DFT results

With r2SCAN+U, we obtain for MnZn2SrF8 (#82) an elastic constant C16 of 10.9 GPa.

Calculations on CdNd6Si2S14 (#143) with r²SCAN yield an energy separation between the two highest valence bands of 0.05 eV.